MACE-MPA-0 (machine-learned potential) run on PtGe3Se3Te [P4/mmm] finished: unit cell volume = 178.3 Å³, number of atoms in the cell = 8
DFT-r2SCAN run on CoAl3 [Pnma] finished: unit cell volume = 224.5 Å³, number of formula units Z = 4
DFT-PBEsol run on ScCuAgAl3 [P63/mmc] finished: unit-cell volume = 199.1 Å³, number of atoms in the cell = 12, volume per atom = 16.59 Å³
PBE+rVV10L run on ordered W0.5Mo0.5S2 [P-6m2] finished: cell volume V (6 atoms) = 109.8 Å³, volume per atom = 18.30 Å³
DFT (LDA) run on In3NSb2 [P3m1] finished: unit cell volume = 161.7 Å³, number of atoms in the cell = 6, volume per atom = 26.95 Å³
PET-MAD-S 1.6+D3(BJ) (machine-learned potential) run on TaAg3SSe3 [R3m] finished: volume of the unit cell (hexagonal axes, 24 atoms) = 688.6 Å³, volume per atom = 28.69 Å³
r2SCAN+D3(BJ) run on Hf5S4Se6 [C2/m] finished: volume of the conventional unit cell = 719.9 Å³, number of formula units Z = 2, volume per atom = 24.00 Å³
DFT-r2SCAN run on antiperovskite CuNi3N finished: cell volume V = 50.70 Å³, number of formula units Z = 1
DFT-r2SCAN run on barium vanadium trisulfide [C2/c] finished: cell volume = 934.0 Å³, number of formula units Z = 8, volume per atom = 23.35 Å³
r2SCAN+rVV10 run on glaserite-type K1.5Na0.5SeO4 finished: unit-cell volume = 214.9 Å³, number of atoms in the cell = 14
DFT-r2SCAN run on Mo3GaN5 [P1] finished: unit cell volume = 559.4 Å³, number of atoms in the cell = 54
PBE0 run on cubic perovskite thallium manganese trichloride [Pm-3m] finished: cell volume V (Z = 1) = 128.7 Å³, volume per atom = 25.73 Å³
DFT-r2SCAN run on LiK2P [Cmcm] finished: cell volume (16 atoms) = 438.7 Å³, volume per atom = 27.42 Å³
r2SCAN+D3(BJ) run on CdPSe3 [R-3] finished: unit-cell volume (hexagonal axes, Z = 6) = 742.4 Å³, volume per atom = 24.75 Å³
PBE+D3(BJ) run on CdNSe3 [C2/m] finished: unit cell volume = 432.7 Å³, number of formula units Z = 4, volume per atom = 21.64 Å³
MACE-MPA-0 (machine-learned potential) run on Sr2GaSbO6 [Fm-3m] finished: unit cell volume = 509.2 Å³, number of atoms in the cell = 40
DFT-PBE run on HfGeTi2O8 [P422] finished: volume of the unit cell (12 atoms) = 121.8 Å³
PET-OMat-S (machine-learned potential) run on Ni2Co3In3 [P-62m] finished: cell volume (8 atoms) = 123.1 Å³, volume per atom = 15.39 Å³
r2SCAN+rVV10 run on W3Se5S5 [P1] finished: unit cell volume (Z = 3) = 890.8 Å³
DFT-r2SCAN run on Y4Mg3Co [P4/mmm] finished: unit cell volume = 205.7 Å³, number of formula units Z = 1, volume per atom = 25.71 Å³
r2SCAN+U+rVV10 run on AlMnBi2O6 [Pc] finished: conventional cell volume = 234.8 Å³, number of formula units Z = 2, volume per atom = 11.74 Å³
SevenNet-0+D3(BJ) (machine-learned potential) run on MgS2O6 [R3] finished: volume of the unit cell (hexagonal axes) = 372.0 Å³, number of formula units Z = 3, volume per atom = 13.78 Å³
r2SCAN+U run on WZrBa2O6 [I4/mmm] finished: unit cell volume (20 atoms) = 285.4 Å³
HISS run on Zn2SnGeP4 [I-4] finished: cell volume = 336.8 Å³, number of formula units Z = 2
DFT-r2SCAN run on BiScCd2O6 [R3] finished: cell volume V (hexagonal axes, Z = 3) = 392.2 Å³
DFT (LDA) run on zeta-diniobium pentoxide finished: unit cell volume = 326.2 Å³, number of formula units Z = 4, volume per atom = 11.65 Å³
r2SCAN+rVV10 run on Ti8Hg6LaTlO24 [Pm-3] finished: conventional cell volume = 458.4 Å³, number of formula units Z = 1
DFT-r2SCAN run on GaAcRaO4 [I4mm] finished: cell volume V (14 atoms) = 213.8 Å³, volume per atom = 15.27 Å³
DFT-HSE06 run on AuLu3O6 [P-1] finished: cell volume = 129.3 Å³, number of atoms in the cell = 10, volume per atom = 12.93 Å³
r2SCAN+rVV10 run on ScLiCsBr5 [C2/c] finished: unit cell volume = 1053 Å³, number of atoms in the cell = 32, volume per atom = 32.92 Å³
DFT-HSE06 run on Ga5IrHf [P4/mmm] finished: cell volume V = 119.0 Å³, number of formula units Z = 1
DFT-r2SCAN run on Mo6HfTl8O24 [C2/m] finished: unit cell volume = 1388 Å³, number of formula units Z = 2, volume per atom = 17.80 Å³